1T-zirconium diselenide, at 600 K; r2SCAN+rVV10; phonon frequency below which 50% of the heat is carried 47 cm-1; phonon frequency below which 90% of the heat is carried 126 cm-1
orthorhombic Zr₆AlCrO₂ (space group Amm2, #38), at 8 GPa; hybrid DFT (HSE06); electronic DOS in a window of about ±0.2 eV centered on the Fermi energy 0.497 states/eV per atom
orthorhombic xenon (Xe) (space group Fmmm, #69); HSE06+D3; atomic volume 78.6 Å³/atom
rhombohedral Mg₃In₂Se₆ (space group R3, #146); r2SCAN+rVV10; ab-plane effective electron mass 0.20 m₀; effective electron mass in the c direction 0.25 m₀
orthorhombic La₂TaO₄Cl₃ (space group Pmmn, #59); r2SCAN shifted to the HSE06 gap; a-axis refractive index at 589 nm 2.04; index of refraction along b at a wavelength of 589 nm 1.98; refractive index n_c at 589 nm 1.99
spinel ZnGa2O4 (space group Fd-3m), -1.5% uniaxial strain along [110]; SevenNet-0+D3(BJ) (machine-learned potential); minimum optical phonon frequency ω_min at the Γ point (imaginary modes negative) 111.1 cm-1
monoclinic Sc₆SbP₂Se₃ (space group C2/m, #12); DFT (r2SCAN) (remark: metallic, and in good metals electrons carry most of the heat); B/G 1.51; speed of longitudinal sound waves 5.89 km/s; shear-wave speed c_s 3.49 km/s; Debye sound velocity v_D 3.87 km/s; Θ_D 419 K; minimum lattice thermal conductivity 0.95 W/m·K
rhombohedral InCrO₃ (space group R-3, #148); r2SCAN+U and HSE06; static dielectric constant 11.3
monoclinic MnPd₈Ga₂ (space group C2/m, #12); DFT (r2SCAN); atomic volume 14.8 Å³/atom
monoclinic In₃GaAl₆As₆Sb₄ (space group C2, #5), -1% uniaxial strain along [100]; PET-OMAD-S (machine-learned potential); E(ε) − E(0) 0.385 meV per atom; uniaxial tensile stress (negative in compression) -0.476 GPa
Y3Mg9Rh2 (space group Immm); DFT (r2SCAN); unscreened intraband plasma energy 3.05 eV; lowest of the three principal unscreened plasma energies 2.91 eV; lowest plasmon frequency 11.57 eV; Q_LSP (−ε′/ε″) at 633 nm 0.70; percentage of solar radiation absorbed by an opaque slab 33 %; daylight transmittance of a 10 nm film 34 %
orthorhombic NiRhIr (space group Imm2, #44); DFT (r2SCAN) (remark: metallic, and in good metals electrons carry most of the heat); B/G 2.04; speed of longitudinal sound waves 5.68 km/s; shear-wave speed c_s 3.09 km/s; Debye sound velocity v_D 3.45 km/s; Θ_D 438 K; minimum lattice thermal conductivity 1.2 W/m·K
rhombohedral AgScTe₂ (space group R3m, #160); DFT (r2SCAN) (remark: signs depend on the cell's orientation); second-harmonic generation coefficient d33 -37.9 pm/V; second-harmonic generation coefficient d31 -16.6 pm/V; second-harmonic generation coefficient d22 13.8 pm/V
tetragonal Mn₂NiCu (space group I4/mmm, #139); DFT (r2SCAN); atomic volume 12.3 Å³/atom
monoclinic Na₂PuSbSe₄ (space group P2/m, #10); r2SCAN+rVV10; magnetic moment per atom 0.62 μB per atom
monoclinic Li₅PuO₆ (space group C2/m, #12); DFT (r2SCAN); electron effective mass m_e* along the b direction 3.5 m₀; electron effective mass m_e* at 4° from the (001) normal 6.0 m₀; effective electron mass at 4° to the a direction 7.1 m₀
tetragonal Y₂MnS₄ (space group I4₁/amd, #141), La_Y defect, 1 in 8; PBEsol+DMFT; largest paramagnetic-state d-shell local moment at long times 4.791 Bohr magnetons; largest equal-time local magnetic moment of any d shell 4.813 Bohr magnetons
triclinic CuRuF₆ (space group P-1, #2); DFT (r2SCAN) (remark: without LO-TO splitting); maximum zone-center phonon frequency (no LO-TO splitting) 603 cm-1
monoclinic Ga₁₃Pb₂As₁₂Sb₃ (space group Cm, #8), close pair; DFT (PBEsol); computed occupied-unoccupied gap 0.000 eV
cubic Ag₃TiSe₄ (100) (space group P-43m, #215), top layer half a plane of Ag, then 2 Se; r2SCAN+rVV10; Ag surface-atom displacement along the outward normal, referenced to the slab center -0.36 Å
VMoGe4 (space group C2/m); SevenNet-0 (machine-learned potential); B_0 149 GPa
cubic TiC (100) on a body-centered cubic W (110) substrate; r2SCAN+rVV10; work of separation per unit area 4.51 J/m^2; shortest nearest-neighbor distance across the interface 2.12 Å; CPD -0.406 eV
tetragonal ZrTi₂Ga₅ (space group I4/mmm, #139); DFT (r2SCAN); interband imaginary permittivity ε″ at 0.5 eV 35; interband imaginary permittivity ε″ at 0.75 eV 27; interband imaginary permittivity ε″ at 1 eV 21; interband imaginary permittivity ε″ at 1.25 eV 25; interband imaginary permittivity ε″ at 1.5 eV 25; interband imaginary permittivity ε″ at 2 eV 26
tetragonal LaIrIn₂Te (space group P4/mmm, #123); r2SCAN+rVV10; G 35.2 GPa; E 91.3 GPa; lateral contraction ratio ν 0.30; density 7.97 g cm⁻³; bulk modulus of elasticity 74.6 GPa; universal anisotropy index A^U 2.1
zinc selenide (ZnSe), interstitial hydrogen (Hᵢ) diffusion, 1+ charge state; hybrid DFT (HSE06); energy barrier for three-dimensional migration 0.55 eV
monolayer WSSe (Se side down) on a Bi (0001) electrode; r2SCAN+rVV10; ideal work of separation (unrelaxed) 0.269 J/m^2; interfacial spacing 3.51 Å; contact work function 3.91 eV; change in E_vac after adding the 2D layer 0.655 eV
BSe (space group Fmm2); r2SCAN+rVV10 (remark: elastically unstable); single-crystal elastic constant C44 -5.1 GPa; single-crystal elastic constant C55 112 GPa; single-crystal elastic constant C66 15.4 GPa
hexagonal HfNbB₄ (space group P6/mmm, #191); DFT (r2SCAN); avg. Bader vol. (Hf) 11.3 Å3; avg. Bader vol. (Nb) 11.6 Å3; avg. Bader vol. (B) 8.6 Å3
hexagonal BaSrGa₂Si₂ (space group P6₃/mmc, #194); DFT (r2SCAN); unscreened intraband plasma energy 3.61 eV; lowest of the three principal unscreened plasma energies 2.51 eV; lowest plasmon frequency 12.02 eV; percentage of solar radiation absorbed by an opaque slab 58 %; daylight transmittance of a 10 nm film 32 %; spectral extent of optical hyperbolicity 0.13 eV
monoclinic C₅H₁₃ClN₂O (space group P2₁, #4); r2SCAN+rVV10; Cl quadrupolar coupling magnitude 5.24 MHz; highest zero-field quadrupole resonance frequency of the Cl nuclei 2.85 MHz
rhombohedral Mg₂CoRhO₆ (space group R3, #146); DFT (r2SCAN); largest site-resolved magnetic moment 0.62 Bohr magnetons; net magnetization 0.24 T; absolute value of the spin polarization at E_F 100 %; energy of the lowest non-ferromagnetic order relative to the ferromagnetic state 22 meV per magnetic atom
Tm2O2(CN2) (space group P-3m1); DFT (r2SCAN); average frequency weighted by the Tm partial VDOS 146 cm-1; average frequency weighted by the C partial VDOS 861 cm-1; average frequency weighted by the O partial VDOS 470 cm-1; average frequency weighted by the N partial VDOS 564 cm-1